DFT results

## Ta₄GeB₂As (P6̄m2, no. 187)
DFT-r2SCAN results
volume of the unit cell: 117.5 Å³
number of formula units Z: 1

## Nb2CN (R-3m)
DFT-PBEsol results
volume of the unit cell (hexagonal axes): 129.9 Å³
number of atoms in the cell: 12
volume per atom: 10.82 Å³

## WRu3C4 (R3m)
DFT-r2SCAN results
volume of the unit cell (hexagonal axes, Z = 3): 283.1 Å³
volume per atom: 11.80 Å³

## Lu₃ScS₄ (Pm3̄m, no. 221)
DFT-PBE results
volume of the unit cell (Z = 1): 153.2 Å³